CaCuCmO3Cl (P4/nmm) by r2SCAN => total moment μ_tot 0.00 μB per formula unit